r2SCAN meta-GGA predicts that Mg2RhAg2 (Cmmm) has a density of states at the Fermi level of 0.26 per eV per atom.
HSE06 hybrid DFT gives Bi<sub>2</sub>O<sub>2</sub>(SO<sub>3</sub>) (No. 1) a calculated energy band gap of 3.22 eV.
r2SCAN+U predicts that Sr<sub>2</sub>FeAsO<sub>6</sub> (No. 225) has a modulus of rigidity of 112 GPa, a Young's modulus of 278 GPa, a Poisson's ratio ν of 0.24, a crystal density of 5.86 g/cm³, a K of 177 GPa and an elastic anisotropy (universal index) of 0.16.
r2SCAN meta-GGA gives Sc<sub>6</sub>CO<sub>2</sub>N<sub>2</sub> (No. 12) a mean atomic volume of 12.7 Å³/atom.